Simulation summary

crystal  space group  system  functional  V/N [Å3/atom]
K₃RuCl₂F₆  P-3m1, trigonal  -  r2SCAN  19.7
Ba₂ZrTiN₄  P4mm, tetragonal  -  r2SCAN  17.1
Sn3Ge  P-4m2  -  r2SCAN+rVV10  31.6
Zr₂Ti₃VO₂  Imm2, orthorhombic  -1.2% strain applied along the [010] axis  PET-MAD-S 1.6 (machine-learned potential)  14.4